{"compound": "C4H8Cl2GeO2", "space_group": "C2/c", "system": "conduction electrons", "method": "HSE06+SOC", "highest power factor over relaxation time (300 K) [×10¹⁰ W/(m K² s)]": 13, "highest power factor over relaxation time (600 K) [×10¹⁰ W/(m K² s)]": 29, "highest power factor over relaxation time (900 K) [×10¹⁰ W/(m K² s)]": 41}